DFT results

Ca2GeI6 (P-31m) | r2SCAN+rVV10 | energy above hull 4 meV/atom | cohesive energy 3.24 eV/atom | density 4.35 g/cm³ | formation energy with spin-orbit coupling -1.313 eV/atom
Ca4Ta6O19 (I23) | DFT (r2SCAN) | static dielectric constant 36.9
GdGa2 (P6/mmm) | DFT (r2SCAN) (remark: metallic, and in good metals electrons carry most of the heat) | bulk over shear modulus 1.27 | longitudinal sound speed 4.61 km/s | transverse sound speed 2.86 km/s | mean sound speed 3.15 km/s | Debye temperature 339 K | minimum lattice thermal conductivity 0.75 W/(m K)
Fe4Al (I4/m) | DFT-PBEsol | volume 11.5 Å³ per atom
ZrRhCu2 (I-4m2) | DFT (r2SCAN) | nearest neighbours (Rh–Cu) 2.73 Å | nearest neighbours (Zr–Cu) 2.73 Å
Zr2PtAu (P21/m) | DFT (r2SCAN) | interband ε2 (3 eV) 10 | interband ε2 (5 eV) 9.2
K2AgNiBr6 (I4/m) | hybrid DFT (HSE06) | sizes of the largest moments within atomic spheres (Ni) 1.56 μB | sizes of the largest moments within atomic spheres (Ag) 0.24 μB
Cu3Cr8SnS16 (R3m) | DFT (r2SCAN) | formation energy -0.90 eV per atom